Compound, Symmetry, Method, Result
GeBiTe₂Se, C2, MACE-MPA-0+D3(BJ) (machine-learned potential), unit cell volume (20 atoms) 616.7 Å³
SrNi₂Cu, R3̄m, r2SCAN meta-GGA, unit cell volume (hexagonal axes) 222.8 Å³; number of atoms in the cell 12
Ga₃AlP₂Bi₂, R3m, DFT (PBEsol), "unit cell volume (hexagonal axes, 24 atoms) 615.6 Å³"
CaPt₂GeSi, P4/nmm, rVV10, unit cell volume 190.6 Å³; number of atoms in the cell 10; volume per atom 19.06 Å³